Computed values

Re2Hg5O10 in P2_1/c, no. 14; r²SCAN+rVV10 shifted to the HSE06 gap; theoretical absorption onset relative to the band gap: 0.16 eV; absorption threshold for vertical transitions at α = 10 μm⁻¹: 3.27 eV; absorption coefficient at 589 nm from direct transitions: 0.00 per μm; ideal solar conversion efficiency of a 0.5 micron thick PV cell without phonon-assisted absorption: 8.4 %
CuSeO4·5H2O in P-1, (001) surface, ending in half a plane of Cu over O, from the bulk band edges; r²SCAN+rVV10; surface electron affinity (EA): 4.89 eV
Ni2AuIn in Fm-3m; r2SCAN meta-GGA; g(E_F): 0.55 per eV per atom
BiZn3Sr3As2H3 in R3, no. 146, under 2.5 GPa; HSE06 hybrid DFT; atomic volume: 19.1 A^3/atom
MgCu6OF11 in P1, no. 1; HSE06 hybrid DFT; theoretical band gap: 0.00 eV
CuCa2O3 in Immm, no. 71, Al at the Cu position, 1 in every 5 substituted; r²SCAN+SOC (remark: doubtful: it includes the strain energy of another functional's geometry); substitution energy E_sub: -3.52 eV
Ag2CdSiTe3S in Cm, holes; r²SCAN+SOC (remark: The undoped crystal's own electrons and holes change the coefficient by 10 μV/K or more up to 10¹⁹ per cm³ at 900 K, and the second set's often at heavier doping and lower temperature too. Those values hang on the gap, and on giving electrons and holes the same relaxation time. r2SCAN usually makes a gap too narrow. HSE06 gives these bands a gap of 1.13 eV); maximum power factor divided by relaxation time at room temperature with a Seebeck coefficient magnitude of at least 100 μV/K: 8.8 ×10¹⁰ W/(m K² s)
D022 InPd3, Er at the Pd position (site 1 of 2), 1 in every 24 substituted; DFT (PBEsol); density of states N(E) averaged over approximately E_F ± 0.4 eV: 0.573 states/eV per atom; spin polarization near E_F: -23.32 %; cell spin magnetic moment: 2.696 μ_B; maximum local spin moment: 2.658 μ_B
Ir3Rh2AgAs4Te8 in P-3, no. 147; r²SCAN+rVV10; atomic volume: 21.4 A^3/atom
ZrHf7O16 in P1, no. 1, F at the O position, site 1a: 0.19 0.55 0.4; r²SCAN with HSE06 band edges; zero-phonon line for hole capture in charge state 0: 5.07 eV; Franck–Condon relaxation energy on hole trapping by the 0 charge state: 0.91 eV; mean phonon energy ħω for hole capture at q = 0: 67 meV; Huang–Rhys factor (lower bound) for hole capture in the 0 charge state: 13.6; classical energy barrier for hole capture by multiphonon emission at charge 0: 4.74 eV; luminescence peak if a centre of charge 0 captures a hole radiatively: 4.16 eV
C14H14N4O2 in P2_1/c, no. 14; r²SCAN+rVV10; atomic volume: 8.9 A^3/atom
Y2BiNpO8 in Cmmm; r2SCAN meta-GGA; electron occupation of the 6d subshell per neptunium atom: 1.6; barycentre of the filled part of the Np 6d band referenced to the valence band edge E_v: -3.83 eV; electron occupation of the 5f subshell per neptunium atom: 3.6; barycentre of the filled part of the Np 5f band referenced to the valence band edge E_v: -1.82 eV; electron occupation of the 2p subshell per oxygen atom: 4.8; barycentre of the filled part of the O 2p band referenced to the valence band edge E_v: -2.59 eV
Ni3Na2Se4 in Fmmm, no. 69; r2SCAN meta-GGA; m_e*: 0.59 mₑ
Mg3Rh2Sb4 in P3m1; r²SCAN+rVV10; formation enthalpy: -0.46 eV/atom
HfCaN2 in R-3m, no. 166; r2SCAN meta-GGA; incompressibility: 181 GPa
Si2CN4 in Aea2, no. 41, Ta at an interstitial site, equilibrated with the crystal's decomposition phases; r²SCAN with HSE06 band edges (remark: further charges may be stable); energy of formation for net charge +5 with the electron chemical potential at the VBM: 2.15 eV; energy of formation for net charge +4 with the electron chemical potential at the VBM: 1.24 eV; energy of formation for net charge +3 with the electron chemical potential at the VBM: 1.25 eV; energy of formation for net charge +2 with the electron chemical potential at the VBM: 1.73 eV; energy of formation for net charge +1 with the electron chemical potential at the VBM: 3.13 eV; energy of formation for net charge 0 with the electron chemical potential at the VBM: 5.49 eV
NbPd2 in Immm; r2SCAN meta-GGA; Drude plasma frequency in the a direction: 7.1 eV; ħω_p,b: 6.1 eV; c-axis plasma frequency: 4.5 eV
La6Te3SeS2 in C2/m, no. 12; r²SCAN+rVV10; principal component of the electric field gradient at the selenium site: -0.61 ×10²¹ V/m²; quadrupole asymmetry parameter for selenium: 0.43; principal component of the electric field gradient at the sulfur site: 0.10 ×10²¹ V/m²; quadrupole asymmetry parameter for sulfur: 0.81; magnitude of the S quadrupole coupling constant: 0.165 MHz; highest nuclear quadrupole resonance frequency of sulfur: 0.091 MHz
KBOF2 in P2_1/c, no. 14, Be at the B position, at (0.08, 0.15, 0.18), Wyckoff 4e, for the growth condition that minimizes the defect's E_f; r²SCAN with HSE06 band edges; energy of formation for net charge 0 with the electron chemical potential at the VBM: 2.36 eV; energy of formation for net charge -1 with the electron chemical potential at the VBM: 4.59 eV
CdAl4Sb4S in R3m, (11-20) surface, ending in CdAl4Sb4S over CdAl4Sb4S, from the bulk band edges; HSE06 hybrid DFT; surface ionisation energy: 5.20 eV
TiCuTlS3 in Cmc2_1, no. 36; r²SCAN+rVV10, harmonic; softest optical mode frequency at the Γ point (r2SCAN, negative for an unstable mode): 31 cm^-1; highest Γ-point phonon frequency without LO-TO splitting (r2SCAN): 400 cm^-1; minimum r2SCAN phonon frequency at cell-doubling zone-boundary points (negative if imaginary): 20 cm^-1; frequency of the most unstable phonon mode from r2SCAN (negative, or 0 if all modes are stable): 0 cm^-1; upper limit of the r2SCAN phonon spectrum: 407 cm^-1; mode-averaged phonon frequency ω_avg from the r2SCAN meta-GGA: 188 cm^-1
CaInBi4 in Cmcm; r²SCAN+rVV10; occupied Bi 6p band center relative to the Fermi level: -2.58 eV
Im-3m Na(110) on Imma Zn2SnO4(010) [spinel (110)]; r²SCAN+rVV10 (remark: this method failed a lab check: work of separation); interfacial work of separation: 2.33 J/m2
V3Ir2Pt in P4/mmm; r2SCAN meta-GGA; atomic volume: 13.8 A^3/atom
NpBaLiTe3 in Cmcm, no. 63; r²SCAN+rVV10 shifted to the HSE06 gap; refractive index in the long-wavelength limit: 2.64; ion-clamped dielectric constant: 6.97; n(589 nm): 2.78; optical birefringence (λ → ∞): 0.142; double refraction for 589 nm light: 0.252; absorption threshold for vertical transitions at α = 1 μm⁻¹: 1.66 eV
C5H8N4O6 in P-1, no. 2; r²SCAN+rVV10 shifted to the HSE06 gap; refractive index at 43° from [001] at a wavelength of 589 nm: 1.45; refractive index at 589 nm for light polarized at 21° to b: 1.90; refractive index at 49° from [001] at a wavelength of 589 nm: 2.09
MgBi2O4 in C2/m, no. 12, Pb at the Bi position; r²SCAN with HSE06 band edges; unpaired-electron count n_unp at a net charge of +1: 0.00; unpaired-electron count n_unp at a net charge of 0: 1; unpaired-electron count n_unp at a net charge of -1: 0.00
Pu3BaCs2O12 in P-1, no. 2; r²SCAN+U; principal component of the electric field gradient at the cesium site: 6.57 ×10²¹ V/m²; quadrupole asymmetry parameter for cesium: 0.99; magnitude of the Cs quadrupole coupling constant: 0.545 MHz; highest nuclear quadrupole resonance frequency of cesium: 0.104 MHz; principal component of the electric field gradient at the barium site: 9.34 ×10²¹ V/m²; quadrupole asymmetry parameter for barium: 0.64
AgSrBa2 in Pnma, no. 62, (010) face, 16.6 Å thick layer; r2SCAN meta-GGA; density of states N(E) averaged over approximately E_F ± 0.2 eV: 1.369 states/eV per atom
CaYNi4P4 in P4/mmm; r2SCAN meta-GGA; reflectance (λ = 450 nm): 43 %; reflectance (λ = 550 nm): 45 %; reflectance (λ = 633 nm): 47 %; reflectance (λ = 650 nm): 47 %
Ni2PdPtMn2 in P4/mmm, no. 123, under 4 GPa; DFT-LDA; net magnetic moment μ: 1.46 μ_B/atom
BaZn2GeGa in I4mm, no. 107; vdW-DF3-opt2; density of states N(E) averaged over approximately E_F ± 0.2 eV: 0.332 states/eV per atom